Calculated properties

CuNiSn₄ (P4/mmm) | SevenNet-0 (machine-learned potential) | volume of the unit cell 131.9 Å³ | number of atoms in the cell 6 | volume per atom 21.98 Å³
C15 TaV2 (Fd-3m) | PBEsol | volume of the conventional unit cell (Z = 8) 349.9 Å³
Pt4GeSi (P4/mmm) | r²SCAN+SOC | cell volume V 96.17 Å³ | number of formula units Z 1 | volume per atom 16.03 Å³
Sc₆TeSe₃ (P2₁/m) | r2SCAN | volume of the conventional unit cell (20 atoms) 447.4 Å³
Zr₆CuC₄ (Cmcm) | r2SCAN | volume of the unit cell (44 atoms) 659.6 Å³
Sr₂MgS₂Br₂ (I4/mmm) | PBEsol | conventional cell volume (14 atoms) 368.3 Å³ | volume per atom 26.31 Å³
Ge₃Bi₂Te₆ (R3m) | rev-vdW-DF2 | cell volume (hexagonal axes, Z = 3) 1013 Å³
InTe (P6₃/mmc) | PBE+D3(BJ) | unit cell volume (8 atoms) 283.4 Å³
Ga₃AlO₆ (R3) | PBEsol | volume of the conventional unit cell (hexagonal axes, 30 atoms) 283.1 Å³
CoNi₂Fe (P4/mmm) | PBE | conventional cell volume 44.38 Å³ | number of formula units Z 1
BaSc₂HfO₆ (R3) | PBEsol | unit cell volume (hexagonal axes, 30 atoms) 393.6 Å³
Ge₄S₂SeTe (C2/m) | LDA | unit cell volume 332.6 Å³ | number of formula units Z 2
Sr₃MgAg₂ (P4/mmm) | PET-MAD-S 1.6 (machine-learned potential) | cell volume (Z = 1) 190.1 Å³ | volume per atom 31.69 Å³
Sc₂SnSiO₇ (Cm) | MACE-MPA-0+D3(BJ) (machine-learned potential) | unit cell volume (22 atoms) 286.0 Å³
BaO₂ (P6₃/mmc) | r2SCAN | cell volume V 118.5 Å³ | number of formula units Z 2
In₃Al₂As₂Sb₃ (R3m) | r2SCAN | volume of the conventional unit cell (hexagonal axes) 901.8 Å³ | number of formula units Z 3